Within r²SCAN, Zn2AuBa4 [Cmcm, orthorhombic] is found to have a magnetic moment of 0.20 μB per formula unit.
Within PBE+U, LiCoNbO4 [P4322] is found to have a magnetic moment of 0.00 μB per formula unit.
Within PBE, PtRb2F4 [I4/mmm, tetragonal] is found to have a magnetic moment of 0.00 μB per formula unit.
VZnAg2Te4 [I-4, tetragonal] was studied in HSE06 (remark: another spin order may be lower), where its magnetic moment equals 1.00 μB per formula unit.
NH4ClO2 [P-421m, tetragonal] was studied in r²SCAN+D4, where its magnetic moment equals 0.00 μB per formula unit.
Within r²SCAN+U, TiNi2BaO6 [Ama2, orthorhombic] is found to have a magnetic moment of 0.00 μB per formula unit.
TaSrF7 [P21/m, monoclinic] was studied in r²SCAN, where its magnetic moment equals 0.00 μB per formula unit.
Within r²SCAN+U, Na2CaMnAl2(PO4)2(OH)2F4 [P-1] is found to have a magnetic moment of 0.00 μB per formula unit.